Computed values

Within PBE, YTiO2S [P4/mmm] is found to have a unit cell volume of 73.26 Å³ and a number of formula units Z of 1.
Within r2SCAN, SrCu4Ag [F-43m] is found to have a unit cell volume of 384.0 Å³ and a number of atoms in the cell of 24.
Within WC, HgK2SiS3Se [Cm] is found to have a unit cell volume of 418.1 Å³, a number of atoms in the cell of 16 and a volume per atom of 26.13 Å³.
Within PET-OMat-S (machine-learned potential), Zn2PS4 [I-42m] is found to have a unit cell volume (Z = 2) of 296.8 Å³.
Within PBEsol, FrMnBr3 [P63/mmc] (remark: not the ground state) is found to have a unit cell volume (Z = 2) of 322.6 Å³.
Within HSE06+D3, scandium phosphide (ScP) [F-43m] is found to have a unit cell volume (8 atoms) of 199.6 Å³ and a volume per atom of 24.95 Å³.
Pd2IrRe2Cr [Ima2] was studied in r2SCAN, where its unit cell volume equals 348.5 Å³, its number of atoms in the cell equals 24 and its volume per atom equals 14.52 Å³.
Ba6SbB3S12 [P21/c] was studied in BEEF-vdW, where its unit cell volume equals 2359 Å³ and its number of atoms in the cell equals 88.